DFT results

Crystal; Space group; System; Theory; Remark; Result
monoclinic Sr2ZnSbP; P21/m; Li dopant on a Zn site; DD-RSH-CAM; -; "ε(0/1-) − E_v 0.01 eV; E_c − ε(0/1-) 1.12 eV"
triclinic C28H20Br2HgN8O2; P-1; Cl dopant on an O site; DFT-HSE06; further charges may be stable; "ε(1+/0) − E_v 0.87 eV; E_c − ε(1+/0) 1.62 eV"
NH4ScAs2O7; P21/c; Mg on Sc's site; r2SCAN with HSE06 band edges; "further charges may be stable; The perfect crystal gains by a distortion that a defect or a carrier set off in another calculation, so it is probably unstable at 0 K, and these numbers are for the undistorted form"; "ε(0/1-) − E_v 1.72 eV; E_c − ε(0/1-) 4.17 eV"
hexagonal CuSCN; P63mc; N self-interstitial; DFT-HSE06; -; "ε(0/1-) − E_v 0.84 eV; E_c − ε(0/1-) 2.36 eV; ε(1-/2-) − E_v 2.07 eV; E_c − ε(1-/2-) 1.13 eV"
monoclinic Li2O2; C2/m; Li vacancy defect; DFT-HSE06; further charges may be stable; "ε(0/1-) − E_v 1.11 eV; E_c − ε(0/1-) 3.79 eV"
monoclinic LiC2O2; C2/m; C vacancy defect, atomic position 4i: 0.36, 0, 0.33; DD-RSH-CAM; -; "ε(1+/0) − E_v 2.28 eV; E_c − ε(1+/0) 3.27 eV; ε(0/1-) − E_v 4.09 eV; E_c − ε(0/1-) 1.46 eV; ε(1-/2-) − E_v 4.91 eV; E_c − ε(1-/2-) 0.65 eV"
wurtzite AlN; P63mc; Be–Ti defect pair (Be_Al–Ti_Al); PBE0; -; "ε(1+/0) − E_v 0.80 eV; ε(0/1-) − E_v 4.44 eV; ε(1-/2-) − E_v 5.94 eV"
monoclinic HfO2; -; vacancy–vacancy defect pair (Vac_O–Vac_O); PBE0; -; ε(2-/3-) − E_v 6.02 eV
trigonal Sm2O2(CN2); P-3m1; O vacancy defect; r2SCAN with HSE06 band edges; "further charges may be stable; 4f levels left out"; "ε(1-/2-) − E_v 4.79 eV; E_c − ε(1-/2-) 0.26 eV"
orthorhombic Pb5ZrTi4O15; Cmm2; Pb-on-Zr antisite; DFT-HSE06; -; "ε(0/2-) − E_v 1.92 eV; E_c − ε(0/2-) 1.29 eV"
monoclinic Ba2GeAs2; P21/c; Se dopant on an As site, 4e site (0.24, 0.6, 0.66); r2SCAN+rVV10 with HSE06 band edges; further charges may be stable; "ε(1+/1-) − E_v 0.66 eV; E_c − ε(1+/1-) 0.25 eV"
α-Al2O3; R-3c; La on Al's site next to Zr on Al's site; DFT-HSE06; some electrons of La_Al–Zr_Al(-2) may be the host's own; "ε(1-/2-) − E_v 7.99 eV; E_c − ε(1-/2-) 0.12 eV"
tetragonal Mg2ZnN2; I4/mmm; Al dopant on a Zn site; r2SCAN with HSE06 band edges; -; "ε(1+/0) − E_v 0.89 eV; E_c − ε(1+/0) 0.44 eV"
orthorhombic LaMg2NbN4; Pmn21; N vacancy defect, site multiplicity 4, Wyckoff letter b, coordinates 0.22, 0.66, 0.61; DD-RSH-CAM; further charges may be stable; "ε(0/1-) − E_v 3.62 eV; E_c − ε(0/1-) 0.34 eV; ε(1-/2-) − E_v 3.93 eV; E_c − ε(1-/2-) 0.02 eV"
monoclinic AgInW2O8; P2/c; W-on-In antisite; DFT-HSE06; -; "ε(3+/2+) − E_v 1.43 eV; E_c − ε(3+/2+) 2.09 eV; ε(2+/1+) − E_v 2.08 eV; E_c − ε(2+/1+) 1.44 eV; ε(1+/0) − E_v 2.68 eV; E_c − ε(1+/0) 0.84 eV"
orthorhombic Ru2Si3; -; P dopant on a Si site, on the 8d position, fractional coordinates 0.07, 0.21, 0.94; DFT-HSE06; further charges may be stable; "ε(1+/0) − E_v 1.09 eV; E_c − ε(1+/0) 0.00 eV"